Simulation summary

scandium titanium nitride ScTi₃N₄ (No. 221)
functional: r²SCAN
unit cell volume (Z = 1): 79.15 Å³